Computed values

r²SCAN+rVV10 run on amorphous Sb13Ge5Te76S6 (remark: a learned potential made the glass) finished: S_vib(300 K) = 5.98 k_B per atom, zero point energy EZP = 18.4 meV/atom
r²SCAN+rVV10 run on Si–Ba–P–O glass (24.8 at.% Si, 6.6 at.% Ba, 3.5 at.% P and 65 at.% O) (remark: a learned potential made the glass) finished: S_vib(300 K) = 2.03 k_B per atom, zero point energy EZP = 96.3 meV/atom
r²SCAN+rVV10 run on Hf–Al–O glass (20.8 at.% Hf, 15.1 at.% Al and 64.2 at.% O) (remark: a learned potential made the glass) finished: S_vib(300 K) = 2.10 k_B per atom, zero point energy EZP = 76.4 meV/atom
r²SCAN+rVV10 run on In–Sn–Al–Zn–O glass (19.2 at.% In, 10.7 at.% Sn, 6.1 at.% Al, 2.3 at.% Zn and 61.7 at.% O) (remark: a learned potential made the glass) finished: S_vib(300 K) = 2.45 k_B per atom, zero point energy EZP = 67.2 meV/atom